Calculations on KMgH₃(100) (Pm-3m) grown on LiH(100) (Fm-3m) with r2SCAN+rVV10 yield a minimum interfacial distance of 1.91 Å.

With r2SCAN+rVV10, we obtain for Pm-3m HoRh(110) on Fm-3m Rb2O(110), fit 2 a minimum interfacial distance of 2.11 Å and an interface dipole of 3.22 eV.

Calculations on CdTe(100) (F-43m) grown on Y₂Ge₂O₇(001) (P4₃2₁2) with r2SCAN+rVV10 yield a minimum interfacial distance of 2.19 Å.

With r2SCAN+rVV10, we obtain for NbN(100) (Fm-3m) grown on ZnO(10-10) (P6₃mc) a minimum interfacial distance of 2.17 Å and an interface dipole of -1.11 eV.

With r2SCAN+rVV10, we obtain for Hf₂Ge(101) (I4/mcm) grown on GaP(110) (F-43m) a minimum interfacial distance of 2.43 Å and an interface dipole of -1.14 eV.

Calculations on Im-3m Mo(110) on I4/mmm Bi2O2Se(112) with r2SCAN+rVV10 yield a minimum interfacial distance of 1.99 Å.

Calculations on Pd(111) (Fm-3m) grown on MgO₂H₂(0001) (P-3m1) with r2SCAN+rVV10 yield a minimum interfacial distance of 2.13 Å and an interface dipole of 1.26 eV.

With r2SCAN+rVV10, we obtain for Fm-3m NbN(100) on I-42m Zr3GeO8(001) a minimum interfacial distance of 1.93 Å and an interface dipole of -1.70 eV.

Calculations on C(110) (Fd-3m) grown on Rb₃AuO(110) (Pm-3m) with r2SCAN+rVV10 yield a minimum interfacial distance of 2.95 Å.

Calculations on P63/mmc Co(10-10) on C2/m As2Te3(100) with r2SCAN+rVV10 yield a minimum interfacial distance of 2.29 Å and an interface dipole of 0.418 eV.

With r2SCAN+rVV10, we obtain for Ba₃SnO(100) (Pm-3m) grown on PbZrO₃(001) (Pbam) a minimum interfacial distance of 2.04 Å and an interface dipole of 0.13 eV.

With r2SCAN+rVV10, we obtain for ThGe(100) (Fm-3m) grown on TaP(001) (I4₁md) a minimum interfacial distance of 2.61 Å and a work function of ThGe minus that of TaP of -0.758 eV.

Calculations on LaGa₂(0001) (P6/mmm) grown on GaSe(0001) (P6₃/mmc) with r2SCAN+rVV10 yield a minimum interfacial distance of 2.97 Å and an interface dipole of -1.08 eV.

With r2SCAN+rVV10, we obtain for LaH₂(111) (Fm-3m) grown on Pd₃P₂S₈(0001) (P-3m1) a minimum interfacial distance of 2.81 Å and an interface dipole of -2.40 eV.

With r2SCAN+rVV10, we obtain for TaB₂(0001) (P6/mmm) grown on BaSrTi₂O₆(100) (I4mm) [perovskite (110)] a minimum interfacial distance of 2.14 Å and an interface dipole of 1.10 eV.

With r2SCAN+rVV10, we obtain for Ce₂N₂Se(01-11) (P-3m1) grown on Si(100) (Fd-3m) a minimum interfacial distance of 1.70 Å and an interface dipole of -0.941 eV.

Calculations on Cmcm ZrSi2(010) on Pnma Sr3SiO(010) with r2SCAN+rVV10 yield a minimum interfacial distance of 1.69 Å and an interface dipole of 2.89 eV.

Calculations on Cu(110) (Fm-3m) grown on B₆P(10-11) (R-3m) with r2SCAN+rVV10 yield a minimum interfacial distance of 2.01 Å and an interface dipole of -1.07 eV.

With r2SCAN+rVV10, we obtain for ScAl₃C₃(0001) (P6₃/mmc) grown on Si(111) (Fd-3m) a minimum interfacial distance of 2.00 Å.

With r2SCAN+rVV10, we obtain for Co(0001) (P6₃/mmc) grown on PrOI(001) (P4/nmm), fit 2 a minimum interfacial distance of 2.76 Å and an interface dipole of 1.44 eV.

Calculations on PdSb₂(111) (Pa-3) grown on Bi(0001) (R-3m) with r2SCAN+rVV10 yield a minimum interfacial distance of 2.73 Å.

Calculations on HfTe₃(001) (P2₁/m) grown on SiC(100) (F-43m) with r2SCAN+rVV10 yield a minimum interfacial distance of 2.03 Å.

With r2SCAN+rVV10, we obtain for LaZn₅(0001) (P6/mmm) grown on CaZn₂P₂(0001) (P-3m1) a minimum interfacial distance of 2.46 Å and an interface dipole of 0.57 eV.

Calculations on Na₃Sb(0001) (P6₃/mmc) grown on Si(100) (Fd-3m) with r2SCAN+rVV10 yield a minimum interfacial distance of 2.66 Å and an interface dipole of -2.41 eV.